{"formula": "tetragonal MnCdZn2", "sg": "I4/mmm", "xc": "DFT (r2SCAN)", "volume of the conventional unit cell (8 atoms) [Å³]": 128.1}
{"formula": "cubic InCoSb", "sg": "F-43m", "xc": "SevenNet-0 (machine-learned potential)", "volume of the conventional unit cell [Å³]": 239.9, "number of formula units Z": 4}
{"formula": "TiIrGe", "sg": "Ima2", "xc": "DFT (r2SCAN)", "volume of the conventional unit cell (Z = 12) [Å³]": 543.6, "volume per atom [Å³]": 15.10}
{"formula": "tetragonal HfMn2As2", "sg": "I4/mmm", "xc": "r²SCAN+SOC", "volume of the conventional unit cell (Z = 2) [Å³]": 147.4}
{"formula": "BaMoSe4", "sg": "I41/a", "xc": "DFT (r2SCAN)", "volume of the conventional unit cell [Å³]": 779.5, "number of atoms in the cell": 24}
{"formula": "trigonal NaZr3Te6", "sg": "P-31m", "xc": "r²SCAN+rVV10", "volume of the conventional unit cell (10 atoms) [Å³]": 317.0}
{"formula": "olivine-type Cd2GeO4", "sg": "Pnma", "xc": "vdW-DF3-opt2", "volume of the conventional unit cell [Å³]": 388.4, "number of atoms in the cell": 28}
{"formula": "CNCl", "sg": "Pmmn", "xc": "PBE+D3", "volume of the conventional unit cell [Å³]": 124.2, "number of formula units Z": 2, "volume per atom [Å³]": 20.70}
{"formula": "trigonal BaFeAsO6", "sg": "P312", "xc": "r²SCAN+rVV10", "remark": "not the ground state", "volume of the conventional unit cell (9 atoms) [Å³]": 119.9, "volume per atom [Å³]": 13.33}
{"formula": "monoclinic Mn2SiMoO7", "sg": "Cm", "xc": "PET-OMat-S (machine-learned potential)", "volume of the conventional unit cell [Å³]": 289.1, "number of atoms in the cell": 22}
{"formula": "USi3", "sg": "Pm-3m", "xc": "DFT (PBEsol)", "volume of the conventional unit cell [Å³]": 63.27, "number of formula units Z": 1, "volume per atom [Å³]": 15.82}
{"formula": "zinc-blende SiC", "xc": "RPBE", "volume of the conventional unit cell (Z = 4) [Å³]": 85.68}
{"formula": "trigonal ScHf2N3", "sg": "P-3m1", "xc": "r²SCAN+rVV10", "volume of the conventional unit cell (6 atoms) [Å³]": 68.58, "volume per atom [Å³]": 11.43}
{"formula": "Na4CO4", "sg": "C2/c", "xc": "DFT (r2SCAN)", "volume of the conventional unit cell (36 atoms) [Å³]": 405.0, "volume per atom [Å³]": 11.25}
{"formula": "rhombohedral KTl2Np3S8", "sg": "R3m", "xc": "r²SCAN+rVV10", "volume of the conventional unit cell (hexagonal axes) [Å³]": 1272, "number of formula units Z": 3}
{"formula": "orthorhombic CSe2", "sg": "Pnma", "xc": "DFT-LDA", "volume of the conventional unit cell [Å³]": 305.8, "number of formula units Z": 4, "volume per atom [Å³]": 25.48}